{"compound": "Cd3Hg2Zn2Se7", "space_group": "R3m", "method": "PET-OMat-S (machine-learned potential)", "lowest zone-center optical phonon frequency (negative if imaginary) [1/cm]": 17.30, "directionally averaged lattice thermal conductivity κ_L at 300 K [W m-1 K-1]": 1.533, "lattice thermal conductivity perpendicular to the c axis at 300 K [W m-1 K-1]": 1.598, "phonon thermal conductivity along the c-axis at 300 K [W m-1 K-1]": 1.404, "average κ_L at 300 K (isotopically pure) [W m-1 K-1]": 1.546}